compound; space group; theory; result
intermetallic Al2Ti; No. 71; PET-OMat-S (machine-learned potential); "volume of the conventional unit cell 97.77 Å³; number of formula units Z 2"
Cu4O3 (copper oxide); No. 141; vdW-DF-cx; volume of the conventional unit cell (Z = 4) 332.9 Å³
Cs3K2NaSb2 (cesium potassium sodium antimonide); No. 31; GGA-PBE; "volume of the conventional unit cell 764.6 Å³; number of formula units Z 2"
zinc blende aluminum monophosphide; No. 216; GGA-PBEsol; "volume of the conventional unit cell (8 atoms) 163.8 Å³; volume per atom 20.47 Å³"
NaIr2Si2 (sodium iridium silicide); No. 139; r2SCAN meta-GGA; volume of the conventional unit cell (Z = 2) 162.4 Å³
Al6AsP2Sb3; No. 156; r2SCAN meta-GGA; "volume of the conventional unit cell 302.5 Å³; number of atoms in the cell 12"
Li4CuAlGe2; I-42d; GGA-PBE; "volume of the conventional unit cell (32 atoms) 457.3 Å³; volume per atom 14.29 Å³"
intermetallic NiZn5Ga; No. 12; r2SCAN meta-GGA; "volume of the conventional unit cell 402.9 Å³; number of formula units Z 4"